orthorhombic Ba2Ga6SiGe (space group Amm2)
functional: DFT (PBEsol)
unit-cell volume (20 atoms): 439.6 Å³
volume per atom: 21.98 Å³

NbMnRh2 (space group Pmmn)
functional: r2SCAN meta-GGA
cell volume: 118.6 Å³
number of atoms in the cell: 8

monoclinic K4PbO3 (space group P2_1)
functional: DFT (PBEsol)
unit cell volume: 372.6 Å³
number of atoms in the cell: 16
volume per atom: 23.29 Å³

monoclinic Cu2SiS3 (space group Cm)
functional: r2SCAN meta-GGA
cell volume V: 421.2 Å³
number of formula units Z: 4

orthorhombic Nb3Cu (space group Cmmm)
functional: PET-MAD-S 1.6 (machine-learned potential)
unit cell volume: 132.5 Å³
number of atoms in the cell: 8

orthorhombic AlWN3 (space group Ama2)
functional: PET-OMAD-S (machine-learned potential)
conventional cell volume: 260.7 Å³
number of atoms in the cell: 20

tetragonal Y2ZnAl (space group P4/mmm)
functional: r2SCAN meta-GGA
volume of the conventional unit cell: 91.86 Å³
number of atoms in the cell: 4
volume per atom: 22.96 Å³

cubic titanium (space group Im-3m)
functional: DFT (PBEsol)
conventional cell volume (2 atoms): 33.08 Å³
volume per atom: 16.54 Å³

CrB-type ThPt
functional: r2SCAN meta-GGA
unit cell volume: 197.4 Å³
number of atoms in the cell: 8

tetragonal Fe8AsS7 (space group P4mm)
functional: r2SCAN meta-GGA
unit-cell volume: 315.4 Å³
number of atoms in the cell: 16

rhombohedral Cd5Se2Te3 (space group R3m)
functional: Stillinger-Weber (force field)
unit cell volume (hexagonal axes, 30 atoms): 940.8 Å³

ScHfN2 (space group P4/mmm)
functional: DFT (PBEsol)
cell volume (4 atoms): 44.84 Å³

Ir2In3 (space group P-3m1)
functional: MACE-MPA-0 (machine-learned potential)
volume of the unit cell (Z = 1): 100.2 Å³

chalcopyrite CuBSe2
functional: HSE06+D3
conventional cell volume: 261.1 Å³
number of formula units Z: 4
volume per atom: 16.32 Å³

orthorhombic dihafnium nitride (space group Pnnm)
functional: r2SCAN+SOC
cell volume (Z = 2): 91.69 Å³

tetragonal In4GeSb2Te (space group I-42m)
functional: PET-OMAD-S+D3(BJ) (machine-learned potential)
unit-cell volume: 514.9 Å³
number of formula units Z: 2